Computed values

AuCu4In3 (space group P3m1) was studied in DFT-r2SCAN, where its conventional cell volume (8 atoms) equals 137.9 Å³. B4Co5IrSc2 (space group Cmmm) was studied in DFT-HSE06, where its unit cell volume (24 atoms) equals 250.6 Å³. Cl3CrHg (space group R-3) was studied in r²SCAN+U+rVV10, where its cell volume V (hexagonal axes) equals 800.4 Å³, its number of atoms in the cell equals 30 and its volume per atom equals 26.68 Å³. Ca4I5Sb (space group I4/mmm) was studied in PBE+D3(BJ), where its unit-cell volume (20 atoms) equals 808.3 Å³. Within PBE+D3(BJ), AlAs6In5 (space group Cm) is found to have a volume of the unit cell (24 atoms) of 664.4 Å³. AlLiSe4Zn2 (space group I-4) was studied in DFT-r2SCAN, where its cell volume (16 atoms) equals 363.8 Å³. Within DFT-PBE, BaCu2Te2 (space group I4/mmm) is found to have a cell volume V (10 atoms) of 261.8 Å³ and a volume per atom of 26.18 Å³. Within DFT-r2SCAN, Ba3O9SnTi2 (space group P-3m1) is found to have a unit cell volume (15 atoms) of 197.7 Å³. Au3Co3Fe2 (space group Pmmm) was studied in EAM (force field), where its conventional cell volume (8 atoms) equals 107.2 Å³ and its volume per atom equals 13.39 Å³. NaRh2O4 (space group Pnma) was studied in DFT-r2SCAN, where its cell volume equals 292.9 Å³ and its number of formula units Z equals 4. La2Ni3Si2 (space group P2_1/c) was studied in DFT-PBE, where its cell volume equals 521.1 Å³ and its number of formula units Z equals 4. Mg3ZnO4 (space group R-3m) was studied in MACE-MPA-0 (machine-learned potential), where its volume of the unit cell (hexagonal axes, 24 atoms) equals 234.6 Å³. Within AM05, galena (PbS) (space group Fm-3m) is found to have a volume of the conventional unit cell (Z = 4) of 207.0 Å³. Hf5Ir6Mg (space group Immm) was studied in DFT-PBEsol, where its unit-cell volume equals 399.8 Å³ and its number of atoms in the cell equals 24. Y2IrPdC (space group P4/mmm) was studied in MS0, where its volume of the conventional unit cell (5 atoms) equals 93.99 Å³. Within DFT-r2SCAN, Ge2Ni3Sr (space group P6_3/mmc) is found to have a volume of the conventional unit cell of 198.8 Å³ and a number of atoms in the cell of 12. Within PET-OMat-S (machine-learned potential), CoFe2Mn (space group Imm2) is found to have a unit-cell volume of 91.40 Å³ and a number of formula units Z of 2. Within DFT-r2SCAN, FeB-type BMn (space group Pnma) is found to have a volume of the unit cell of 66.56 Å³ and a number of formula units Z of 4. Ag2BaCaCd2 (space group P-3m1) was studied in DFT-HSE06, where its unit cell volume equals 174.3 Å³, its number of atoms in the cell equals 6 and its volume per atom equals 29.06 Å³. Within PET-MAD-S 1.6+D3(BJ) (machine-learned potential), CClN (space group I4mm) is found to have a unit cell volume of 138.6 Å³ and a number of atoms in the cell of 6. NaNbS2 (space group P6_3/mmc) was studied in DFT-PBEsol, where its volume of the conventional unit cell equals 139.9 Å³ and its number of atoms in the cell equals 8. Within DFT-r2SCAN, MnRu2Sn (space group Cmcm) is found to have a cell volume V of 240.2 Å³ and a number of formula units Z of 4. CuInIr4O8 (space group F-43m) was studied in DFT-PBE, where its unit cell volume equals 699.7 Å³, its number of formula units Z equals 4 and its volume per atom equals 12.49 Å³. C2O10SY2 (space group C2) was studied in DFT-r2SCAN, where its volume of the conventional unit cell equals 417.6 Å³ and its number of atoms in the cell equals 30.